Crystal	Symmetry	Method	Remark	Result
CdMgTe₂	#6	r²SCAN	signs depend on the cell's orientation	SHG tensor component d33 29.4 pm/V; SHG tensor component d12 18.6 pm/V; SHG tensor component d32 -17.2 pm/V; SHG tensor component d11 -7.31 pm/V; SHG tensor component d31 -6.59 pm/V; SHG tensor component d13 -0.27 pm/V
monoclinic lithium zirconium oxide	#15	r²SCAN	-	average atomic basin volume of lithium from Bader analysis 3.1 Å^3; average atomic basin volume of zirconium from Bader analysis 9.8 Å^3; average atomic basin volume of oxygen from Bader analysis 14.9 Å^3
FeMoSb	#216	r²SCAN	-	density of electronic states at εF 0.77 per eV per atom
MgSr₃Te₄	#123	r2SCAN+rVV10	-	calculated bandgap energy 1.90 eV